Simulation summary

SrGa2Se4 (Cccm), 300 K
functional: r2SCAN+rVV10
median heat-carrier speed in the least thermally conductive direction: 1.4 km s⁻¹
median phonon scattering time for heat-carrying modes in the direction of poorest heat conduction: 16 ps

northupite (Na3Mg(CO3)2Cl), 300 K
functional: r2SCAN meta-GGA
median phonon group velocity (heat-carrying modes): 2.9 km s⁻¹
τ_median of heat-conducting phonons: 3.5 ps

FeF4 (P2_1/c), 300 K
functional: r2SCAN+U+rVV10
median heat-carrier speed in the least thermally conductive direction: 1.7 km s⁻¹
median phonon scattering time for heat-carrying modes in the direction of poorest heat conduction: 6.7 ps

KAgTe (P6_3/mmc), 300 K
functional: r2SCAN+rVV10
median heat-carrier speed in the most thermally conductive direction: 1.6 km s⁻¹
median heat-carrier lifetime in the most thermally conductive direction: 12 ps

NaCaLaH6 (P3), 300 K
functional: r2SCAN meta-GGA
median heat-carrier speed in the least thermally conductive direction: 1.4 km s⁻¹
median phonon scattering time for heat-carrying modes in the direction of poorest heat conduction: 2.0 ps

Sn3TeSe8 (R-3m), 600 K
functional: r2SCAN+rVV10
median heat-carrier speed in the most thermally conductive direction: 1.7 km s⁻¹
median heat-carrier lifetime in the most thermally conductive direction: 8.0 ps

In2MoSbO8 (Cmmm), at 300 K
functional: r2SCAN+U
median heat-carrier speed in the most thermally conductive direction: 3.2 km s⁻¹
median heat-carrier lifetime in the most thermally conductive direction: 12 ps

PdSeO3 (Pnma), 300 K
functional: r2SCAN meta-GGA
median heat-carrier speed in the least thermally conductive direction: 1.4 km s⁻¹
median phonon scattering time for heat-carrying modes in the direction of poorest heat conduction: 19 ps

LaMg2TaN4 (Pmn2_1), 600 K
functional: r2SCAN meta-GGA
median heat-carrier speed in the most thermally conductive direction: 2.5 km s⁻¹
median heat-carrier lifetime in the most thermally conductive direction: 12 ps

La2NHTe (I-4m2), 300 K
functional: r2SCAN meta-GGA
median heat-carrier speed in the most thermally conductive direction: 1.5 km s⁻¹
median heat-carrier lifetime in the most thermally conductive direction: 11 ps

BaZn2(BO3)2 (P212121), at 300 K
functional: r2SCAN meta-GGA
median phonon group velocity (heat-carrying modes): 2.0 km s⁻¹

YBiOS2 (P4/nmm), at 300 K
functional: r2SCAN+rVV10
median heat-carrier speed in the least thermally conductive direction: 2.1 km s⁻¹
median phonon scattering time for heat-carrying modes in the direction of poorest heat conduction: 37 ps

YPSe3S (P-1), at 300 K
functional: r2SCAN+rVV10
median heat-carrier speed in the most thermally conductive direction: 1.5 km s⁻¹
median heat-carrier lifetime in the most thermally conductive direction: 6.2 ps

CsLaCdTe3 (Cmcm), 300 K
functional: r2SCAN+rVV10
median heat-carrier speed in the most thermally conductive direction: 1.1 km s⁻¹
median heat-carrier lifetime in the most thermally conductive direction: 12 ps

LaCu3Fe4O12 (Im-3), at 300 K
functional: r2SCAN+U
median phonon group velocity (heat-carrying modes): 3.7 km s⁻¹

BaSrZnP2 (Cmc2_1), 300 K
functional: r2SCAN+rVV10
median heat-carrier speed in the least thermally conductive direction: 2.1 km s⁻¹
median phonon scattering time for heat-carrying modes in the direction of poorest heat conduction: 10 ps